DFT results

r2SCAN+rVV10 run on KCu2Cl4F [P-1, #2] finished: volume of the unit cell = 656.3 Å³, number of formula units Z = 4
r2SCAN run on Ni2Cu4Sn5 [C2/c, #15] finished: volume of the unit cell (Z = 4) = 751.5 Å³
PET-MAD-S 1.6+D3(BJ) (machine-learned potential) run on β-Ca3Al2N4 finished: volume of the unit cell (Z = 4) = 471.4 Å³, volume per atom = 13.09 Å³
r2SCAN run on Ba3Ag2Ge2Te [R-3m, #166] finished: volume of the unit cell (hexagonal axes) = 1512 Å³, number of formula units Z = 6
BLYP run on Mg5SSe4 [I4/mmm, #139] finished: volume of the unit cell = 427.4 Å³, number of formula units Z = 2, volume per atom = 21.37 Å³
PBEsol run on MgHgS2 [P-4m2, #115] finished: volume of the unit cell = 95.65 Å³, number of atoms in the cell = 4, volume per atom = 23.91 Å³
PBEsol run on CrNiO3 [R-3, #148] finished: volume of the unit cell (hexagonal axes, Z = 6) = 274.1 Å³, volume per atom = 9.137 Å³
LDA+U run on Mg2HgSe2Te [Cm, #8] finished: volume of the unit cell (Z = 2) = 340.1 Å³, volume per atom = 28.34 Å³
SevenNet-l3i5+D3(BJ) (machine-learned potential) run on CsIF [I4/mmm, #139] finished: volume of the unit cell (12 atoms) = 411.4 Å³
r2SCAN run on LaIrGe [I41md] finished: volume of the unit cell = 273.5 Å³, number of formula units Z = 4
PBEsol run on V3Co4Ga [Fmmm] (remark: doubtful: it relaxed to a cell whose proportions differ from the given one's by over 8%) finished: volume of the unit cell (32 atoms) = 370.7 Å³
r2SCAN run on AcGa4 [I4/mmm, #139] finished: volume of the unit cell (Z = 2) = 215.3 Å³
PBEsol run on InAl4P2Sb3 [R3m, #160] finished: volume of the unit cell (hexagonal axes) = 793.0 Å³, number of atoms in the cell = 30
CHGNet 0.3.0+D3(BJ) (machine-learned potential) run on W2Se3S [Cm, #8] finished: volume of the unit cell = 464.2 Å³, number of formula units Z = 4
PBEsol run on In2TeSe [P4/mmm, #123] finished: volume of the unit cell = 107.9 Å³, number of formula units Z = 1, volume per atom = 26.98 Å³
HSE06 run on HgNb2O6 [Pbcn, #60] finished: volume of the unit cell = 451.1 Å³, number of atoms in the cell = 36, volume per atom = 12.53 Å³
MS-B86bl run on Ti3Ru2Ga [P4/mmm] finished: volume of the unit cell (Z = 1) = 89.11 Å³, volume per atom = 14.85 Å³
PBE+D3(BJ) run on Ge4SSe7 [Pm, #6] finished: volume of the unit cell = 262.3 Å³, number of atoms in the cell = 12
PBE+D3(BJ) run on PbHgI4 [R-3m, #166] finished: volume of the unit cell (hexagonal axes) = 696.7 Å³, number of atoms in the cell = 18, volume per atom = 38.71 Å³
r2SCAN run on Mo3Se3I [R-3, #148] finished: volume of the unit cell (hexagonal axes) = 979.4 Å³, number of atoms in the cell = 42
LDA run on platinum ditelluride [C2/m, #12] finished: volume of the unit cell = 145.0 Å³, number of atoms in the cell = 6, volume per atom = 24.16 Å³
r2SCAN run on Ca2Pt2Be [Immm, #71] finished: volume of the unit cell = 195.4 Å³, number of atoms in the cell = 10
r2SCAN run on Ca2CdAs2 [Cmc2_1, #36] finished: volume of the unit cell = 509.6 Å³, number of formula units Z = 4
SCAN+rVV10 run on Sn3GePb10 [R3m, #160] finished: volume of the unit cell (hexagonal axes) = 1576 Å³, number of formula units Z = 3